First-principles data

Within r2SCAN + SOC, hole transport in AuF (gold(I) fluoride) in P2₁/m (remark: The undoped crystal's own electrons and holes change the coefficient by 10 μV/K or more up to 10²⁰ per cm³ at 300 K, up to 10²⁰ at 600 K and up to 10²⁰ at 900 K, and the second set's often at heavier doping and lower temperature too. Those values hang on the overlap, and on giving electrons and holes the same relaxation time. r2SCAN can close a real gap. HSE06 gives these bands a gap of 0.23 eV) is found to have a Seebeck coefficient at 300 K and a carrier concentration of 1e+18 cm⁻³ of 11 uV/K, a Seebeck coefficient at 300 K and a carrier concentration of 1e+19 cm⁻³ of 14 uV/K, a Seebeck coefficient at 300 K and a carrier concentration of 1e+20 cm⁻³ of 38 uV/K and a Seebeck coefficient at 300 K and a carrier concentration of 1e+21 cm⁻³ of 12 uV/K.

Within r2SCAN+rVV10, PbK₃Rb₃I₈ in R-3m is found to have an E above hull of 17 meV atom⁻¹, a cohesive energy of 2.83 eV per atom, a density ρ of 3.69 g/cc and a formation enthalpy with spin-orbit coupling of -1.472 eV per atom.

Au₂NbTa₂ in I4/mmm was studied in r²SCAN, where its Fermi-level DOS including spin-orbit effects equals 0.66 per eV per atom.

Within HSE06 + SOC, hole transport in RhInSr₃O₆ in R-3c is found to have a Seebeck coefficient at 600 K and a carrier concentration of 1e+18 cm⁻³ of 783 uV/K, a Seebeck coefficient at 600 K and a carrier concentration of 1e+19 cm⁻³ of 584 uV/K, a Seebeck coefficient at 600 K and a carrier concentration of 1e+20 cm⁻³ of 386 uV/K and a Seebeck coefficient at 600 K and a carrier concentration of 1e+21 cm⁻³ of 185 uV/K.

Interstitial Se in Mg3TeSe2 in Cc was studied in HSE, where its (+2/+1) level relative to the valence band maximum equals 0.63 eV, its (+2/+1) level's depth below the conduction band minimum equals 2.61 eV, its (+1/0) level relative to the valence band maximum equals 0.65 eV, its donor ionization energy (+1/0) equals 2.60 eV, its (0/-2) level relative to the valence band maximum equals 2.64 eV and its (0/-2) level's depth below the conduction band minimum equals 0.60 eV.

Within r²SCAN, SrNi2Pt in R-3m is found to have an absorption cross section per particle volume (C_abs/V) for a small sphere immersed in water, 400 to 700 nm of 17 μm²/μm³ and an absorption cross section per particle volume (C_abs/V) for a small sphere immersed in water, 700 to 1350 nm of 3.9 μm²/μm³.

Within r²SCAN, B₆Sb in R-3m is found to have a slope of E_g versus pressure of 23.6 meV/GPa, a calculated hydrostatic deformation potential of the gap (dE_g/dlnV) of -3.91 eV, a calculated logarithmic volume derivative of the minimum direct bandgap of -5.59 eV and a bulk modulus of 166 GPa.

Within r2SCAN+rVV10 with HSE06 band edges, F substituting for S in ordered SiSe₁.₅S₀.₅ in Cm (under the most favorable growth conditions for the defect) is found to have a ΔH_f (E_F = E_VBM + E_g/2) of 1.71 eV.

Al₃Cd₄AgBa₂ in P-4m2 was studied in optPBE-vdW, where its volume equals 27 Å³/atom.

Within r²SCAN, Ru₅FeNb₂B₂ in P4/mbm is found to have a largest local spin moment inside an integration sphere of 3.22 μB, a splitting between spin-up and spin-down bands averaged over the top 1 eV of filled states of 0.018 eV, an average spin splitting within 1 eV above the conduction band minimum of 0.014 eV, a max. current spin polarization P_max of 0.0 % and a min E(other magnetic orders) − min E(altermagnetic orders) of 12 meV per magnetic atom.

Bi₅AgTe₈ in F-43m (at a temperature of 300 K) was studied in r2SCAN+rVV10, where its lattice thermal conductivity equals 0.43 W/(m K), its lattice contribution to thermal conductivity in the isotopically pure limit equals 0.43 W/(m K), its κ_lat (grain size 100 nm) equals 0.35 W/(m K), its lattice contribution to the thermal diffusivity equals 0.39 mm²/s, its isochoric heat capacity Cv equals 1.09 MJ/(m³ K) and its heat-capacity-weighted relative anharmonic linewidth (% of phonon frequency) equals 5.2.

Within r²SCAN, Ta3V8Mo in P3m1 is found to have a partial DOS of Ta 5d states at E_F per eV and Ta atom of 0.21, a partial DOS of V 3d states at E_F per eV and V atom of 0.59 and a partial DOS of Mo 4d states at E_F per eV and Mo atom of 0.24.

Within r²SCAN, Al₂Pt₃Mg₂ in R-3m is found to have a bulk resistivity times mean free path along the axis where the product is largest of 116 ×10⁻¹⁶ Ω m².

Ga₅CuS₈ in C2 was studied in r²SCAN, where its frequency of the most intense IR-active phonon equals 313 cm⁻¹, its I_IR of the strongest band equals 688 km/mol, its infrared intensity sum equals 4123 km/mol and its ω_LO,max equals 409 cm⁻¹.

FeLa₃ in P-1 was studied in r²SCAN, where its ε_1 at 633 nm equals -0.81 and its imaginary part of the dielectric function at 633 nm equals 22.

Ga₆Fe₆Lu in Immm was studied in r²SCAN, where its volume equals 14 Å³/atom.

Within r²SCAN, ZnPdIr₂Sc₄ in R-3m is found to have a shear modulus G of 49.5 GPa, an elastic modulus of 133 GPa, a Poisson's ratio of 0.34, a density ρ of 8.86 g/cc, a bulk modulus of 138 GPa and a universal anisotropy index A^U of 0.40.

Within r²SCAN, glassy Fe₇₂Co₁₈B₁₀ (remark: a learned potential made the glass) is found to have a density ρ of 7.69 g/cc.

B substituting for Ta in B-tantalum pentoxide in C2/c (under the most favorable growth conditions for the defect) was studied in r2SCAN with HSE06 band edges, where its ΔH_f (E_F = E_VBM + E_g/2) equals 2.35 eV.

SrLi₄P₂ in R-3m (at a temperature of 600 K) was studied in r²SCAN, where its frequency below which phonons contribute 50% of κ_L equals 61 cm⁻¹ and its frequency below which phonons contribute 90% of κ_L equals 218 cm⁻¹.

The (100) surface of Cu₃Ge₂Si₃P₆ in I-43m was studied in r²SCAN (remark: may be polar), where its surface energy γ equals 1.0 J m⁻².

VInCaF₆ in P312 was studied in r2SCAN+U, where its bulk-to-shear modulus ratio equals 3.55, its v_l equals 3.67 km/s, its shear-wave speed c_s equals 1.66 km/s, its average speed of sound equals 1.87 km/s, its Debye temperature equals 214 K and its minimum lattice thermal conductivity κ_min equals 0.57 W/(m K).

The (11-20) surface of ZnRu₄Ti₃ in R-3m (d_slab = 6.4 Å) was studied in PET-MAD-S 1.6 (machine-learned potential), where its surface energy γ equals 2.7 J m⁻².

Mn3OF5 in C2/m (at 600 K) was studied in r2SCAN+U, where its median mean free path Λ of thermal energy carriers equals 6.5 nm, its median speed of heat-carrying phonons equals 2.7 km/s and its median heat-carrier lifetime equals 1.9 ps.